Calculated properties

TiIrSi (P-62m)
functional: r2SCAN
energy above the hull (EAH): 28 meV per atom
cohesion energy: 6.53 eV/atom
total density of states (TDOS) at EF: 0.63 per eV per atom
γ_bare: 4.41 mJ/(mol K²)
ρ_calc: 10.29 g cm⁻³
spin-orbit-corrected formation energy per atom: -1.034 eV/atom

ZrNi₄Ga₂Al (R-3m)
functional: r2SCAN
energy above the hull (EAH): 76 meV per atom
cohesion energy: 4.69 eV/atom
total density of states (TDOS) at EF: 0.60 per eV per atom
γ_bare: 11.28 mJ/(mol K²)
ρ_calc: 7.75 g cm⁻³

amorphous Zr62Nb22P10Si6
functional: r2SCAN
remark: a learned potential made the glass
total density of states (TDOS) at EF: 0.89 per eV per atom
bare Sommerfeld coefficient: 2.5 ×10⁻⁴ k_B/K per atom

amorphous Ge25Sb18S57
functional: r2SCAN+rVV10
remark: a learned potential made the glass
lattice vibrational entropy at 300 K: 4.10 k_B per atom
ZPVE: 36.4 meV per atom

1T-PdSe2 (P-3m1)
functional: PBEsol+DMFT
Sommerfeld coefficient γ: 3.030 mJ/(mol K²)

LuRu₂GeSi (Fmm2)
functional: PBEsol+DMFT
Sommerfeld coefficient γ: 5.790 mJ/(mol K²)

Si₇Sn (I-42m)
functional: PET-OMAD-S (machine-learned potential)
lowest optical phonon frequency at Γ (imaginary shown as negative): 94.65 1/cm
linear CTE α_avg (300 K): 1.722 ×10⁻⁶ K⁻¹
Grüneisen parameter at 300 K: 0.256
heat capacity Cp at 300 K: 166.16 J/(mol K)
entropy at 298.15 K: 188.32 J/(mol K)

CsNa2CuAg2Sb2 (C2/m)
functional: r2SCAN+rVV10, harmonic, at constant volume
harmonic vibrational heat capacity at 298 K calculated with r2SCAN: 194.4 J/(mol K)

TaNb₄Mo₃ (P4/mmm)
functional: r2SCAN
energy above the hull (EAH): 23 meV per atom
cohesion energy: 6.42 eV/atom
total density of states (TDOS) at EF: 0.78 per eV per atom
γ_bare: 14.72 mJ/(mol K²)
ρ_calc: 10.26 g cm⁻³
spin-orbit-corrected formation energy per atom: -0.103 eV/atom

Ba2CrTaO6 (P63/mmc)
functional: r2SCAN+U
heat capacity at 50 K and constant volume: 37 J/(mol K)
heat capacity at 100 K and constant volume: 92 J/(mol K)
heat capacity at 200 K and constant volume: 163 J/(mol K)
heat capacity at 298 K and constant volume: 199 J/(mol K)
heat capacity at 600 K and constant volume: 234 J/(mol K)
heat capacity at 1000 K and constant volume: 244 J/(mol K)

YbOCl (R-3m)
functional: r2SCAN+rVV10
heat capacity at 50 K and constant volume: 13.8 J/(mol K)
heat capacity at 100 K and constant volume: 34.8 J/(mol K)
heat capacity at 200 K and constant volume: 55.8 J/(mol K)
heat capacity at 298 K and constant volume: 64.5 J/(mol K)
heat capacity at 600 K and constant volume: 72.0 J/(mol K)
heat capacity at 1000 K and constant volume: 73.8 J/(mol K)

a-In–Zn–Sn–Hf–O (20.2 at.% In, 8.7 at.% Zn, 7.1 at.% Sn, 3.6 at.% Hf and 60.4 at.% O)
functional: r2SCAN+rVV10
remark: a learned potential made the glass
lattice vibrational entropy at 300 K: 2.66 k_B per atom
ZPVE: 61.7 meV per atom

Ag₂ZnSiSe₂S₂ (C2)
functional: r2SCAN, harmonic, at constant volume
harmonic vibrational heat capacity at 298 K calculated with r2SCAN: 182.4 J/(mol K)

Na₃TlO₂ (Pnma)
functional: r2SCAN
heat capacity at 50 K and constant volume: 33.6 J/(mol K)
heat capacity at 100 K and constant volume: 77.4 J/(mol K)
heat capacity at 200 K and constant volume: 120.6 J/(mol K)
heat capacity at 298 K and constant volume: 135.0 J/(mol K)
heat capacity at 600 K and constant volume: 145.8 J/(mol K)
heat capacity at 1000 K and constant volume: 148.2 J/(mol K)

SrPtAl3 (I4mm)
functional: r2SCAN
energy above the hull (EAH): 65 meV per atom
cohesion energy: 4.38 eV/atom
total density of states (TDOS) at EF: 0.40 per eV per atom
γ_bare: 4.70 mJ/(mol K²)
ρ_calc: 5.82 g cm⁻³
spin-orbit-corrected formation energy per atom: -0.719 eV/atom

NiSc (Pm-3m)
functional: PBEsol+DMFT
Sommerfeld coefficient γ: 3.670 mJ/(mol K²)

WV₂ (Fd-3m), on the lattice of TaV2
functional: PBEsol+DMFT
Sommerfeld coefficient γ: 4.518 mJ/(mol K²)

C6H4LiNO3 (C2/c)
functional: r2SCAN+rVV10
entropy of lattice vibrations at 50 K: 20 J/(mol K)
entropy of lattice vibrations at 100 K: 51 J/(mol K)
entropy of lattice vibrations at 200 K: 110 J/(mol K)
entropy of lattice vibrations at 298 K: 164 J/(mol K)
entropy of lattice vibrations at 600 K: 306 J/(mol K)
entropy of lattice vibrations at 1000 K: 448 J/(mol K)

B11 TiAg, +0.8% uniaxial strain along [110]
functional: PBEsol+DMFT
Sommerfeld coefficient γ: 1.828 mJ/(mol K²)

Sc₃Rh₄In (R-3m)
functional: r2SCAN
energy above the hull (EAH): 12 meV per atom
cohesion energy: 5.53 eV/atom
total density of states (TDOS) at EF: 0.20 per eV per atom
γ_bare: 3.84 mJ/(mol K²)
ρ_calc: 8.36 g cm⁻³

HfZr₂S₆ (C2/m)
functional: r2SCAN+rVV10
entropy of lattice vibrations at 50 K: 26.1 J/(mol K)
entropy of lattice vibrations at 100 K: 76.5 J/(mol K)
entropy of lattice vibrations at 200 K: 179.1 J/(mol K)
entropy of lattice vibrations at 298 K: 255.6 J/(mol K)
entropy of lattice vibrations at 600 K: 404.1 J/(mol K)
entropy of lattice vibrations at 1000 K: 516.6 J/(mol K)

GdNi2 (Fd-3m)
functional: r2SCAN
energy above the hull (EAH): 0.0 meV per atom
cohesion energy: 4.78 eV/atom
total density of states (TDOS) at EF: 0.38 per eV per atom
γ_bare: 2.70 mJ/(mol K²)
ρ_calc: 10 g cm⁻³

ZrNbGe (P4/nmm)
functional: PBEsol+DMFT
Sommerfeld coefficient γ: 3.396 mJ/(mol K²)

TaMn3Rh4 (P4/mmm)
functional: r2SCAN
energy above the hull (EAH): 0.0 meV per atom
cohesion energy: 5.50 eV/atom
total density of states (TDOS) at EF: 0.21 per eV per atom
γ_bare: 3.84 mJ/(mol K²)
ρ_calc: 10.79 g cm⁻³
spin-orbit-corrected formation energy per atom: -0.575 eV/atom